r2SCAN predicts that Mg2Ni3In3 [P63/mcm] has a ratio of absorption cross-section to particle volume for a small sphere suspended in water at wavelengths of 400 to 700 nm of 14 μm²/μm³ and a ratio of absorption cross-section to particle volume for a small sphere suspended in water at wavelengths of 700 to 1350 nm of 3.7 μm²/μm³. r2SCAN gives Tb5O4(SeO3)2Cl3 [C2/m, no. 12] an elastic tensor component C44 of 15.9 GPa, an elastic tensor component C55 of 18.9 GPa, an elastic tensor component C66 of 46.5 GPa, an elastic tensor component C15 of 9.9 GPa, an elastic tensor component C25 of 10.6 GPa and an elastic tensor component C35 of 20.5 GPa. r2SCAN+rVV10 predicts that Ca6PdBi2 [P-62m] has a volume magnetization μ0M of 0.030 T and a spin polarization at EF of -71 %. r2SCAN+rVV10 predicts that CuIn2AsSe2 [I-4m2, no. 119] has a V/N of 26 Å³ per atom. HSE06 gives Ti2Mg [I4/mmm, no. 139] a lowest optical-branch frequency at the BZ center (negative for an imaginary mode) of 149.5 1/cm. HSEsol predicts that a (100)-oriented film of NbPd (thickness: approx. 9 Å, indexing: ordered cell, substitution: Ta for outermost Nb) has a work function of 4.6 eV. r2SCAN+rVV10 gives hexagonal LaGa2(10-11) on top of tetragonal SrS2(112) a shortest nearest-neighbour distance across the interface of 2.35 Å and an interface dipole Δ of 0.16 eV. r2SCAN gives YB3 [Amm2, no. 38] a V/N of 11 Å³ per atom. r2SCAN gives Ba3SrY8Cu4O20 [Pm] a convex hull distance ΔE_hull of 11 meV per atom, a cohesive energy (E_coh) of 6.13 eV/atom and a density of 6.07 g/cm3. r2SCAN with spin–orbit coupling gives CoRh2Pt [P4/mmm, no. 123] a MAE/V of 0.96 MJ/m³, a MCA energy of 0.33 meV per magnetic atom, a μ₀H_a of 3.2 T, a κ (magnetic hardness) of 1.47, a BH_max limit of 111 kJ/m³ and a spin magnetisation of 0.75 T. HSE06 predicts that NbCrGa [Amm2] has a theoretical VBM–CBM gap of 0.0 eV. HSE06 gives the (01-12) surface of silver bismuth sulfide [R-3m, no. 166] (half a plane of S termination above AgBi, from the bulk band edges) an E_vac − E_VBM of 5.6 eV.